Computed values

Within BSE on r2SCAN, F4 N2 O2 Zn1 (#59) is found to have a linear dichroism of the N K edge of 25.38 Mb and a depth of the N K edge's first peak under the conduction band by the Bethe-Salpeter equation of 6.0 eV.